ZrTaFe7 (Cm, no. 8) | MACE-MPA-0 (machine-learned potential) | cell volume V (Z = 2): 239.5 Å³
Rb2AuLiSe2 (C2/m, no. 12) | PBEsol | cell volume (12 atoms): 407.2 Å³
V2Te (P4/nmm, no. 129) | rVV10 | conventional cell volume: 112.9 Å³ | number of formula units Z: 2
Y5Sn3 (I4/mcm, no. 140) | r²SCAN | cell volume: 902.3 Å³ | number of formula units Z: 4
Zr3ZnC (Cmcm) | r²SCAN | volume of the conventional unit cell (Z = 4): 355.4 Å³
LiCu2Zn (Fm-3m, no. 225) | PBEsol | unit cell volume: 192.8 Å³ | number of formula units Z: 4
Nb3Si2 (P4/mbm, no. 127) | r²SCAN | unit cell volume (Z = 2): 158.8 Å³
GdZrCo4B4 (P4/mmm, no. 123) | r²SCAN | volume of the conventional unit cell (Z = 1): 111.2 Å³
WHfTe4 (Cm, no. 8) | r2SCAN+rVV10 | unit cell volume: 325.2 Å³ | number of formula units Z: 2 | volume per atom: 27.10 Å³
MgZnSnO4 (Pmc2_1, no. 26) | PBE | conventional cell volume (14 atoms): 166.7 Å³ | volume per atom: 11.91 Å³
Cs4CuBr3 (Cmmm, no. 65) | r²SCAN | cell volume V: 789.6 Å³ | number of atoms in the cell: 16 | volume per atom: 49.35 Å³
MnFePdNi (Pmm2, no. 25) | LDA (remark: doubtful) | cell volume V (Z = 1): 46.22 Å³